Calculated properties

formula & space group & system & functional & remark & result & experiment \\
\hline
tetragonal germania & - & - & HSE06 & - & density 6.247 g/cm3; average nearest-neighbor distance 1.872 Å; lattice parameter a 4.409 Å; cell parameter along the c axis 2.862 Å; minimum distance from Ge to any other atom 1.872 Å & density 6.3 g/cm³ (tetragonal), a = 4.396, c = 2.863 Å (tetragonal) \\
monosilane (SiH4) & I-43m & - & rVV10 & - & ν_VRH 0.325 & - \\
YCu2O4 & C2/c & Cl-for-O substitution, on 1 of 16 sublattice sites & HSE12 & doubtful: the cell isn't fully relaxed & mean density of states in a window of roughly ±0.4 eV centred on EF 0.000 states/eV per atom; total spin magnetic moment of the cell 5 μ_B; maximum local spin moment 0.746 μ_B & - \\
YAg3P2S8 & C2/c & (100) surface, top layer S, then Ag, S and S & r2SCAN & - & surface relaxation Δz of the outer S atoms (relative to the slab center, outward positive) 0.03 Å & - \\
AlTi2N3 & P-3m1 & without spin polarization & r2SCAN & - & computed energy band gap 0.0 eV & - \\
palmierite-type barium orthovanadate & - & W-for-vanadium substitution & r²SCAN with HSE06 band edges & further charges may be stable & ZPL (h⁺ capture at q = 0) 4.32 eV; dFC (hole capture, initial charge state 0) 0.96 eV; mean phonon energy ħω for hole capture at q = 0 81 meV; lower bound on the Huang–Rhys factor S for hole capture in charge state 0 11.8; crossing-point barrier for nonradiative multiphonon hole capture by the center in charge state 0 2.96 eV; vertical emission energy for radiative hole capture by the 0 state 3.37 eV & - \\
Na4Pd2Pt2InGa & P2/m & - & r2SCAN & - & shear modulus 19 GPa; E-modulus 50 GPa & - \\
NiTe6O13 & R-3 & temperature: 300 K & r²SCAN+U & - & median MFP of heat-carrying phonons 38 nm; median group speed of heat-conducting phonon modes 2.3 km/s; median heat-carrier lifetime 13 ps & - \\
Pd7Pt5 & Cm & - & r2SCAN & - & Pd–Pd nearest-neighbor distance 2.76 Å; Pt–Pt nearest-neighbor distance 2.76 Å; distance between the nearest palladium and platinum atoms 2.77 Å & - \\
CaGa2Al6 & P4/mmm & - & r2SCAN & - & calcium 3d density of states at the Fermi energy per eV per calcium atom 0.36; gallium 4s density of states at the Fermi energy per eV per gallium atom 0.043; gallium 4p density of states at the Fermi energy per eV per gallium atom 0.31; aluminum 3p density of states at the Fermi energy per eV per aluminum atom 0.22 & - \\
SrPd2Al3 & P6/mmm & - & PBEsol & - & lowest q = 0 optical phonon frequency ν_opt (minus sign if imaginary) 96.01 cm^-1 & - \\
amorphous Si0.61Al0.27B0.12OxNy (N/(N+O) = 0.14) & - & - & r²SCAN+rVV10 & a learned potential made the glass & ion-clamped dielectric constant 2.45; static dielectric constant ε0 4.88 & - \\